{"compound": "substitutional N on the Si site at the CoSi₂(001)/Si(001) interface, sevenfold structure", "system": "2D concentration of 1.69×10¹⁴ atoms per cm²", "method": "r2SCAN", "remark": "another sort of site lies lower; the contact is strongly strained; a lone dopant may differ; an idealized interface; this method failed its lab check", "interstitial site energy in the bulk-like region of Si, referenced to the main interfacial site [eV]": 0.51, "energy with respect to the main interfacial site when replacing Si in the silicon interior [eV]": 0.66, "E(Si site, 7th Si atomic layer) − E(main interface site) [eV]": 0.61, "energy difference ΔE (substitutional site in the 3rd Si atomic plane minus main interfacial site) [eV]": 0.00, "energy with respect to the main interfacial site when replacing Si in the first atomic layer of silicon [eV]": 0.13, "site preference energy for Co substitution in the interface, measured from the main interface site [eV]": -1.61}
{"compound": "germanium substituting for gallium at the Pt(001)/GaN(0001) interface", "system": "2D concentration of 1.42×10¹⁴ atoms per cm²", "method": "r2SCAN", "remark": "a lone dopant may differ; an idealized interface; this method failed its lab check on Si and Ge", "E_rel (Ga site, GaN interior, main interface site = 0) [eV]": 1.71, "energy on the Ga site in the fifth atomic layer of GaN relative to the main interface site [eV]": 0.86, "E(Ga site, GaN atomic layer 3) − E(main interface site) [eV]": 0.41, "relative energy when substituting for Ga in the first GaN atomic layer (main interface site = 0) [eV]": 0.00}
{"compound": "Sb-doped PdSi(001)/Si(111) interface (Sb on Si site)", "system": "2D concentration of 1.3×10¹⁴ atoms per cm²", "method": "r2SCAN", "remark": "an idealized interface; this method failed its lab check", "energy with respect to the main interfacial site when replacing Si in the silicon interior [eV]": 0.96, "energy at the substitutional site in the sixth Si atomic layer relative to the main interface site [eV]": 0.83, "energy difference ΔE (substitutional site in the 3rd Si atomic plane minus main interfacial site) [eV]": 0.51, "energy with respect to the main interfacial site when replacing Si in the first atomic layer of silicon [eV]": 0.31, "relative energy when substituting for Si in the first PdSi atomic layer (main interface site = 0) [eV]": 0.00, "energy on the Si site in the fourth atomic layer of PdSi relative to the main interface site [eV]": 0.19}
{"compound": "Sn_Ge or Sn_Si at the Si₀.₅Ge₀.₅/Ge(001) heterointerface", "system": "2D concentration of 1.55×10¹⁴ atoms per cm²", "method": "HSE06", "remark": "the alloy is an ordered stand-in", "energy with respect to the main interfacial site when replacing Ge in the germanium interior [eV]": 0.02, "energy difference ΔE (substitutional site in the 3rd Ge atomic plane minus main interfacial site) [eV]": 0.01, "solute energy relative to the main interface site (Ge site, second atomic layer on the Ge side) [eV]": 0.00, "E_rel (Si site, Si₀.₅Ge₀.₅ interior, main interface site = 0) [eV]": 0.02}